DFT results

r2SCAN+rVV10 run on AlBr3 (C2/m, #12) finished: effective hole mass for density of states calculations = 1.5 mₑ, effective density of states in the valence band at 300 K = 4.6e+19 cm⁻³, valence-band separation E_v1 − E_v2 = 0.27 eV
r2SCAN+rVV10 run on SbAtBr2 (C2/m) finished: effective hole mass for density of states calculations = 1.2 mₑ, effective density of states in the valence band at 300 K = 3.2e+19 cm⁻³, valence-band separation E_v1 − E_v2 = 0.18 eV
r2SCAN+rVV10 run on SbAsSe3 (P21/m, #11) finished: effective hole mass for density of states calculations = 2.3 mₑ, effective density of states in the valence band at 300 K = 8.9e+19 cm⁻³, valence-band separation E_v1 − E_v2 = 0.20 eV
r2SCAN+rVV10 run on Gd(NO3)(OH)2 (P21) finished: effective hole mass for density of states calculations = 17 mₑ, effective density of states in the valence band at 300 K = 1.7e+21 cm⁻³, valence-band separation E_v1 − E_v2 within the VBM spin channel = 0.00 eV
r2SCAN+rVV10 run on Pd2Se3 (Cmcm, #63) finished: effective hole mass for density of states calculations = 1.7 mₑ, effective density of states in the valence band at 300 K = 5.4e+19 cm⁻³, valence-band separation E_v1 − E_v2 = 0.31 eV
r2SCAN+U+rVV10 run on MnMo2O8 (P-1) finished: effective hole mass for density of states calculations = 4.7 mₑ, effective density of states in the valence band at 300 K = 2.6e+20 cm⁻³, valence-band separation E_v1 − E_v2 within the VBM spin channel = 0.13 eV
r2SCAN+rVV10 run on CuSbTe2 (Pnma, #62) finished: effective hole mass for density of states calculations = 1.8 mₑ, effective density of states in the valence band at 300 K = 6.2e+19 cm⁻³, valence-band separation E_v1 − E_v2 = 0.00 eV